First-principles data

GGA-PBE predicts that Li₂CaSi in Fm3̄m, #225 has a conventional cell volume of 284.6 Å³, a number of formula units Z of 4 and a volume per atom of 17.79 Å³.
WC gives Ag₂PdO₂ in Immm, #71 a conventional cell volume of 133.7 Å³ and a number of formula units Z of 2.
PET-OMat-S (machine-learned potential) gives HfSi (hafnium monosilicide) in Cmmm, #65 a conventional cell volume (Z = 2) of 71.13 Å³.
GGA-PBEsol predicts that NbSi₃C₄ in P3m1, #156 has a conventional cell volume of 90.09 Å³, a number of formula units Z of 1 and a volume per atom of 11.26 Å³.
r²SCAN gives TaVPt₂ in C2/m, #12 a conventional cell volume of 242.6 Å³, a number of atoms in the cell of 16 and a volume per atom of 15.16 Å³.
r2SCANh predicts that ZnGeSbAs in I2₁2₁2₁, #24 has a conventional cell volume of 403.3 Å³, a number of formula units Z of 4 and a volume per atom of 25.21 Å³.
optB88-vdW predicts that CaZrPd₂ in P4/mmm, #123 has a conventional cell volume (Z = 1) of 83.11 Å³.
SevenNet-l3i5 (machine-learned potential) predicts that Pb₅SnS₄Se₂ in C2/m, #12 has a conventional cell volume of 665.3 Å³, a number of atoms in the cell of 24 and a volume per atom of 27.72 Å³.